Simulation summary

At the r2SCAN meta-GGA level, Pt3Zn in I4/mmm (remark: doubtful) shows a Drude ħω_p (c-axis component) of 4.457 eV.